First-principles data

- Ba6AuIn (R-3, No. 148): DFT-r2SCAN number of electrons outside the atoms per formula unit 0.08
- Y2Ag (Pnma, No. 62): DFT-r2SCAN mean atoms-in-molecules (AIM) charge on Y 1.32 e, mean atoms-in-molecules (AIM) charge on Ag -2.65 e
- R-3m RbLaSe2(10-14) contacted by Pnma SrNbO3(100): r²SCAN+rVV10 with HSE06 band edges (remark: this method failed a lab check: a barrier's change between two metals on one substrate) electron barrier height 0.349 eV, hole barrier height 2.52 eV
- SbN2H6F5 (Pnma): r²SCAN+rVV10 E_hull 81 meV atom⁻¹, cohesive energy E_c 3.58 eV per atom, density 3.39 g cm⁻³, ΔH_f (incl. SOC) -1.375 eV per atom
- Ca4AlP (P2/c): DFT-r2SCAN reflectivity (450 nm) 27 %, reflectivity (550 nm) 33 %, reflectivity (633 nm) 41 %, reflectivity (650 nm) 42 %
- Ta3Nb2Mo2 (R-3m, No. 166): DFT-r2SCAN E_form -0.09 eV per atom
- RbGeI3 (P2_12_12_1, No. 19): r²SCAN+rVV10 mean atoms-in-molecules (AIM) charge on Rb 0.83 e, mean atoms-in-molecules (AIM) charge on Ge 0.77 e, mean atoms-in-molecules (AIM) charge on I -0.53 e
- ZnSn3Nb2O9 (Cm): G0W0 from r²SCAN (with r²SCAN's spin-orbit coupling added) smallest direct bandgap in single-shot GW (G₀W₀) with spin–orbit effects 3.73 eV, calculated difference between the direct and fundamental band gaps (G0W0+SOC) 0.69 eV